GGA-PBE gives HfO4Zr (space group P-4m2, no. 115) a cell volume (6 atoms) of 68.55 Å³.
GGA-PBE gives Cl6HgK2Sn (space group P4/mmm, no. 123) a cell volume (10 atoms) of 323.7 Å³ and a volume per atom of 32.37 Å³.